- Ca2HgO2I2 (C2/m): DFT (r2SCAN) formation energy -1.99 eV per atom
- tetragonal FeRu<sub>3</sub>Os<sub>2</sub>Al<sub>4</sub> (P4/mmm, tetragonal): DFT (r2SCAN) formation energy -0.51 eV per atom
- hexagonal Hf<sub>3</sub>Pd<sub>3</sub>Al<sub>2</sub> (P6<sub>3</sub>/mcm, hexagonal): DFT (r2SCAN) formation energy -0.74 eV per atom
- W2GeSi3 (Cm): MACE-MPA-0 (machine-learned potential) formation energy -0.25 eV per atom
- BaMgPt2Al (I-4m2): SCAN formation energy -1.01 eV per atom
- orthorhombic Cs<sub>2</sub>Hf<sub>3</sub>O<sub>6</sub>(O<sub>2</sub>) (Immm, orthorhombic): r²SCAN0 formation energy -2.96 eV per atom
- triclinic RbV<sub>2</sub>Br<sub>8</sub> (P-1, triclinic): r²SCAN+U+rVV10 formation energy -1.04 eV per atom
- orthorhombic La<sub>2</sub>Br<sub>4</sub>ICl (Amm2, orthorhombic): DFT-PBEsol formation energy -2.15 eV per atom
- orthorhombic Li<sub>2</sub>Sr<sub>2</sub>Ge<sub>3</sub> (Cmcm, orthorhombic): DFT (r2SCAN) formation energy -0.57 eV per atom
- Au6P3Te2Se (Cm): DFT (r2SCAN) formation energy 0.10 eV per atom
- cubic Sc<sub>4</sub>As<sub>3</sub>Se (Pm-3m, cubic): DFT (r2SCAN) formation energy -1.69 eV per atom
- La2MgTiO6 (P21/c): r²SCAN+rVV10 formation energy -3.63 eV per atom
- CaYAgZn (F-43m): PET-MAD-S 1.6 (machine-learned potential) formation energy -0.32 eV per atom
- Cu2CdGeTeS3 (C2): hybrid DFT (HSE06) formation energy -0.45 eV per atom
- Sr2Mg(BO3)2 (C2/m): DFT (r2SCAN) formation energy -3.05 eV per atom
- trigonal Mo<sub>3</sub>SSe<sub>2</sub>Te<sub>3</sub> (P3m1, trigonal): DFT (LDA) (remark: doubtful: it includes the strain energy of another functional's geometry) formation energy -0.31 eV per atom